Calculations on ZnSn2 [Fm-3m, cubic] with optB88-vdW yield a wavenumber of the lowest-lying optical phonon at the Brillouin zone centre (negative if imaginary) of 63.48 1/cm.

With PET-OMat-S (machine-learned potential), we obtain for orthorhombic perovskite BiInO3 [Pna21, orthorhombic] a wavenumber of the lowest-lying optical phonon at the Brillouin zone centre (negative if imaginary) of 61.15 1/cm.

With PBEsol, we obtain for In3BN3P [P3m1, trigonal] ((11-20) biaxial strain, ε = +2%) a wavenumber of the lowest-lying optical phonon at the Brillouin zone centre (negative if imaginary) of 58.95 1/cm.

With PBEsol, we obtain for Cu2ZnSnS4 [P-42c] a wavenumber of the lowest-lying optical phonon at the Brillouin zone centre (negative if imaginary) of 64.96 1/cm, an average κL at 300 K of 12.09 W/m·K, a basal-plane (⊥ c) lattice thermal conductivity at T = 300 K of 12.16 W/m·K, a κph ∥ c at 300 K of 11.96 W/m·K and an average lattice thermal conductivity of the isotopically pure crystal at 300 K of 12.32 W/m·K. Experimentally, Cu2ZnSnS4 (I-4) has a thermal conductivity of 4.72 W/(m K) (300 K).

With MACE-MPA-0+D3(BJ) (machine-learned potential), we obtain for LiC2N3 [Cmcm, orthorhombic] a wavenumber of the lowest-lying optical phonon at the Brillouin zone centre (negative if imaginary) of 46.29 1/cm.

With HSEsol, we obtain for YScCu2Ga2 [P-3m1, trigonal] a wavenumber of the lowest-lying optical phonon at the Brillouin zone centre (negative if imaginary) of 92.96 1/cm.

With PBEsol, we obtain for CuHg2AlTeS3 [P1, triclinic] a wavenumber of the lowest-lying optical phonon at the Brillouin zone centre (negative if imaginary) of 30.28 1/cm.

Calculations on In2Ga2P3Bi [Cmm2, orthorhombic] with LDA yield a wavenumber of the lowest-lying optical phonon at the Brillouin zone centre (negative if imaginary) of 45.71 1/cm.

With PBEsol, we obtain for Gd4Pd3PtBi4 [P-43m, cubic] a wavenumber of the lowest-lying optical phonon at the Brillouin zone centre (negative if imaginary) of 74.42 1/cm.

Calculations on HfSiP2 [Pm, monoclinic] with HSE06 yield a wavenumber of the lowest-lying optical phonon at the Brillouin zone centre (negative if imaginary) of 125.1 1/cm.

With PBEsol, we obtain for CsKCd2SPo2 [Cm, monoclinic] ((001) biaxial strain, ε = +1.2%) a wavenumber of the lowest-lying optical phonon at the Brillouin zone centre (negative if imaginary) of 37.81 1/cm.

With PBEsol, we obtain for Ga2SbB2P5 [Cm] (on the lattice of Ga2AlB2P5) a wavenumber of the lowest-lying optical phonon at the Brillouin zone centre (negative if imaginary) of 39.78 1/cm.

With HSE06, we obtain for Nb3WO8 [Pm-3m, cubic] (uniaxial strain ε = +2.4% along [111]) a wavenumber of the lowest-lying optical phonon at the Brillouin zone centre (negative if imaginary) of -495.4 1/cm.

Calculations on NaY2AgSe4 [P2/m, monoclinic] (under 3 GPa) with r2SCAN yield a wavenumber of the lowest-lying optical phonon at the Brillouin zone centre (negative if imaginary) of 34.59 1/cm, a relative permittivity εr (electronic contribution, averaged over directions) of 6.718 and an orientationally averaged refractive index in the long-wavelength limit of 2.592.

With r2SCAN, we obtain for PdSbAs [Pmn21, orthorhombic] ((001) biaxial strain, ε = +1.6%) a wavenumber of the lowest-lying optical phonon at the Brillouin zone centre (negative if imaginary) of 83.19 1/cm.

With PET-OMAD-S (machine-learned potential), we obtain for Ta2NbWSe6 [R3, rhombohedral] a wavenumber of the lowest-lying optical phonon at the Brillouin zone centre (negative if imaginary) of 84.37 1/cm.

Calculations on Zn2MgAl2 [I4/mmm, tetragonal] with HSE06 yield a wavenumber of the lowest-lying optical phonon at the Brillouin zone centre (negative if imaginary) of 103.5 1/cm.

With LDA, we obtain for SrAlF6 [Fm-3m, cubic] (lattice parameters set to CaAlF6 values) a wavenumber of the lowest-lying optical phonon at the Brillouin zone centre (negative if imaginary) of -118.8 1/cm.

Calculations on Li5HF4 [R-3m, rhombohedral] ((0001) biaxial strain, ε = +1%) with r2SCAN yield a wavenumber of the lowest-lying optical phonon at the Brillouin zone centre (negative if imaginary) of 112.2 1/cm, a relative permittivity εr (electronic contribution, averaged over directions) of 2.229, an orientationally averaged refractive index in the long-wavelength limit of 1.493 and a double refraction (ne − no) of -0.041.

Calculations on LaPd4Zn [Cmmm, orthorhombic] ((100) biaxial strain, ε = -1.5%) with HSE06 yield a wavenumber of the lowest-lying optical phonon at the Brillouin zone centre (negative if imaginary) of 54.99 1/cm.

With HSE06+D3, we obtain for PbCl4 [I-42m, tetragonal] (under 6 GPa) a wavenumber of the lowest-lying optical phonon at the Brillouin zone centre (negative if imaginary) of 70.27 1/cm.

Calculations on Zr2Nb2Cu [I4/mmm, tetragonal] with PBEsol yield a wavenumber of the lowest-lying optical phonon at the Brillouin zone centre (negative if imaginary) of 86.68 1/cm, a ρab (phonon-limited, 300 K) of 31.70 μΩ cm, an e-ph resistivity at 300 K (I ∥ c) of 76.78 μΩ cm, an electron-phonon coupling strength λ of 0.798 and an electron mean free path at 300 K of 2.526 nm.

Calculations on KAuO [I4/mmm, tetragonal] with PBEsol yield a wavenumber of the lowest-lying optical phonon at the Brillouin zone centre (negative if imaginary) of 36.72 1/cm, a relative permittivity εr (electronic contribution, averaged over directions) of 4.160 and an orientationally averaged refractive index in the long-wavelength limit of 2.040.

Calculations on Ir2Ni [P-3m1, trigonal] with PBEsol yield a wavenumber of the lowest-lying optical phonon at the Brillouin zone centre (negative if imaginary) of 99.68 1/cm.

With r2SCAN, we obtain for KLi2F3 [Immm] (+1.6% biaxial strain in the (010) plane) a wavenumber of the lowest-lying optical phonon at the Brillouin zone centre (negative if imaginary) of 126.0 1/cm.

With PBEsol, we obtain for La3LuNa4O4 [I4mm, tetragonal] a wavenumber of the lowest-lying optical phonon at the Brillouin zone centre (negative if imaginary) of 53.30 1/cm.

With rVV10, we obtain for Hf2TiS3Se3 [P3m1, trigonal] a wavenumber of the lowest-lying optical phonon at the Brillouin zone centre (negative if imaginary) of -51.66 1/cm.

Calculations on LiRu2Si [Fm-3m, cubic] (lattice parameters set to LiCo2Si values) with r2SCAN yield a wavenumber of the lowest-lying optical phonon at the Brillouin zone centre (negative if imaginary) of 274.2 1/cm.

With PBEsol, we obtain for Cs6H4IBr [C2/m] a wavenumber of the lowest-lying optical phonon at the Brillouin zone centre (negative if imaginary) of 25.35 1/cm, a relative permittivity εr (electronic contribution, averaged over directions) of 3.084 and an orientationally averaged refractive index in the long-wavelength limit of 1.756.

With r2SCAN, we obtain for Li3Sb [Fm-3m] a wavenumber of the lowest-lying optical phonon at the Brillouin zone centre (negative if imaginary) of 164.7 1/cm.

Calculations on Hg3S2Te [P63mc] with r2SCAN yield a wavenumber of the lowest-lying optical phonon at the Brillouin zone centre (negative if imaginary) of 10.94 1/cm.

Calculations on YZnSn2 [P4/nmm, tetragonal] with HISS yield a wavenumber of the lowest-lying optical phonon at the Brillouin zone centre (negative if imaginary) of 61.40 1/cm.